At the PBEsol level, Sc4Mn4SiGe3 in Pm (remark: not the ground state) shows a unit cell volume (12 atoms) of 187.1 Å³. According to PBEsol, B2 nickel monoaluminide has a unit cell volume of 23.46 Å³, a number of atoms in the cell of 2 and a volume per atom of 11.73 Å³. According to r2SCAN, RbAgO in I4/mmm has a unit cell volume (Z = 8) of 585.8 Å³. According to r2SCAN, B3 calcium oxide has a unit cell volume (Z = 4) of 141.7 Å³. At the LDA level, LaMnAl6 in P4/mmm shows a unit cell volume of 147.1 Å³, a number of formula units Z of 1 and a volume per atom of 18.39 Å³. At the HSE06+D3(BJ) level, I3BrCl4 in Pm shows a unit cell volume of 285.2 Å³ and a number of formula units Z of 1. At the PET-MAD-S 1.6 (machine-learned potential) level, Na2Al2PoTe3 in Fmm2 shows a unit cell volume (Z = 4) of 958.1 Å³ and a volume per atom of 29.94 Å³. At the r2SCAN level, HfTaAl in P63/mmc shows a unit cell volume (Z = 2) of 109.1 Å³. According to PBEsol, C2Si in P3m1 has a unit cell volume (Z = 2) of 53.44 Å³. At the PBE level, hexagonal close-packed ruthenium shows a unit cell volume (2 atoms) of 27.78 Å³. At the r2SCAN level, MgNi2Ga2 in P-3m1 shows a unit cell volume (Z = 1) of 71.70 Å³. At the r2SCAN level, Hf3Ni4Si4 in Immm shows a unit cell volume (Z = 2) of 304.5 Å³.